Calculated properties

formula  space group  theory  remark  result
bcc gold  -  PET-OMat-S (machine-learned potential)  -  unit cell volume 36.01 Å³; number of atoms in the cell 2; volume per atom 18.00 Å³
disodium metasilicate  Cmc2₁  DFT (PBE)  -  unit cell volume 318.9 Å³; number of formula units Z 4; volume per atom 13.29 Å³
Ag₁₁KO₁₆V₄  Pbca  PBE0  -  unit cell volume (Z = 4) 1928 Å³
vacancy-ordered double perovskite rubidium hexachlorotellurate(IV)  Fm3̄m  HSEsol  -  unit-cell volume (Z = 4) 1073 Å³
GeSb₂SnTe₅  Cm  MACE-MPA-0 (machine-learned potential)  -  volume of the unit cell 606.7 Å³; number of formula units Z 2; volume per atom 33.71 Å³
AgLu₃O₆  P1̄  HSE06 hybrid DFT  -  cell volume V (10 atoms) 128.6 Å³
N₃PSc₄  Pm3̄m  HISS  -  cell volume V (Z = 1) 105.7 Å³
Bi3SbTe6  Cm  PBE+D3(BJ)  -  conventional cell volume (Z = 2) 662.6 Å³; volume per atom 33.13 Å³
body-centered tetragonal indium metal  -  DFT (PBE)  -  conventional cell volume 54.99 Å³; number of atoms in the cell 2
O₆Pb₂SnTi  Pmm2  MACE-MPA-0 (machine-learned potential)  -  unit-cell volume 137.3 Å³; number of formula units Z 1
MoTi  Pmmn  PET-OMat-S (machine-learned potential)  -  volume of the unit cell 257.9 Å³; number of atoms in the cell 16; volume per atom 16.12 Å³
GeHf₃  Pm3̄m  PET-MAD-S 1.6 (machine-learned potential)  -  cell volume (Z = 1) 78.28 Å³
B₃Pd  P6̄m2  r2SCAN+SOC  -  cell volume 34.69 Å³; number of formula units Z 1
SbTeY₂  R3̄m  PET-MAD-S 1.6 (machine-learned potential)  -  unit-cell volume (hexagonal axes, 12 atoms) 355.6 Å³; volume per atom 29.63 Å³
AlIn₂N₆Sc₃  Cm  DFT (PBEsol)  -  cell volume (Z = 2) 269.2 Å³
rhombohedral indium(II) selenide  -  r2SCAN meta-GGA  -  cell volume (hexagonal axes, 12 atoms) 369.1 Å³
AsRbSn  R3m  DFT-LDA  -  conventional cell volume (hexagonal axes) 283.6 Å³; number of atoms in the cell 9
B3Al5As3Bi5  R3m  PET-MAD-S 1.6 (machine-learned potential)  -  unit cell volume (hexagonal axes, 48 atoms) 1174 Å³
rutile germanium(IV) oxide  P4₂/mnm  PET-OMAD-S (machine-learned potential)  -  unit cell volume (Z = 2) 56.51 Å³; volume per atom 9.419 Å³
AuTi₃  P4/mmm  rMS-RPBEl  -  unit cell volume (Z = 1) 68.51 Å³
Mo₂O₆W  P3m1  rev-vdW-DF2  -  cell volume V (Z = 1) 102.9 Å³
Au₂K₂SSe₃  Amm2  DFT (PBEsol)  -  cell volume 421.4 Å³; number of formula units Z 2
FeMn₂Pd₂Pt  P4mm  DFT (PBEsol)  not the ground state  unit cell volume (Z = 1) 83.79 Å³
Al₂Au₂Th  I4/mmm  r2SCAN meta-GGA  -  unit cell volume (10 atoms) 203.8 Å³; volume per atom 20.38 Å³
AuBaScSe₃  P2₁/m  DFT (PBEsol)  -  unit cell volume 296.3 Å³; number of formula units Z 2
WPdGe  P-62m  DFT (PBE)  -  volume of the conventional unit cell (9 atoms) 138.8 Å³; volume per atom 15.42 Å³
orthorhombic silicon(IV) sulfide  Ibam  HSE06+D3  -  cell volume 313.4 Å³; number of atoms in the cell 12; volume per atom 26.12 Å³
nickel monoboride  I4₁/amd  DFT-LDA  -  unit cell volume 122.6 Å³; number of formula units Z 8
NaCl-type barium monoselenide  -  DFT (PBEsol)  -  cell volume V (Z = 4) 282.0 Å³; volume per atom 35.25 Å³
BiCsHSc  P3m1  SG4  -  unit cell volume 134.1 Å³; number of formula units Z 1
Cl₈HfSn  P2  PET-MAD-S 1.6+D3(BJ) (machine-learned potential)  -  cell volume V 269.9 Å³; number of formula units Z 1
Cl₄Fr₃Na  Amm2  r2SCAN+rVV10  -  volume of the conventional unit cell 599.5 Å³; number of atoms in the cell 16